Computed values

ferrous orthotitanate in Imma, orthorhombic | revPBE | total spin moment: 0.04 μB per formula unit
NiCuC4N4 in Cmcm, orthorhombic | PBEsol+SOC (remark: other calculations of this phase find no net moment) | total spin moment: 1.00 μB per formula unit
Na2ZnRhO4 in P2/m, monoclinic | r²SCAN | total spin moment: 1.00 μB per formula unit
NaRaSF in P4/nmm | r²SCAN | total spin moment: 0.00 μB per formula unit
Ni4Cu5 in I4/mmm, tetragonal | r²SCAN-L (remark: other calculations of this phase find no net moment) | total spin moment: 1.04 μB per formula unit
vanadium(II) oxide in F-43m, cubic | GGA-PBEsol (remark: not the ground state) | total spin moment: 1.79 μB per formula unit
Mg6Zn7SnTe7Se7 in R3, rhombohedral | HSEsol | total spin moment: 0.00 μB per formula unit
La2AcPuO8 in P2/m, monoclinic | r²SCAN | total spin moment: 1.00 μB per formula unit
MnCo5Tl6 in Cmmm, orthorhombic | r²SCAN (remark: doubtful: it relaxed to a cell whose proportions differ from the given one's by over 8%; another spin order may be lower) | total spin moment: 12.33 μB per formula unit
chromium(III) vanadate in Cmmm, orthorhombic | r²SCAN (remark: doubtful) | total spin moment: 3.0 μB per formula unit
pentatungsten trisilicide in I4/mcm, tetragonal | GGA-PBE | total spin moment: 0.00 μB per formula unit
Mn2NbS6 in C2/m, monoclinic | r²SCAN (remark: the magnetic order is undecided) | total spin moment: 5.24 μB per formula unit